First-principles data

Task: estimate the r2SCAN result for Cu3GeS4 [I-42m].
Answer: K_0 87 GPa

Task: estimate the r2SCAN result for CaAg2SnS4 [I222].
Answer: K_0 32 GPa

Q: What does PET-OMat-S (machine-learned potential) give for hexagonal Co6FeV [P-6m2, No. 187]?
A: The K_0 is 169 GPa.

Task: estimate the vdW-DF2 result for cubic InOSc3 [Pm-3m, No. 221].
Answer: K_0 88 GPa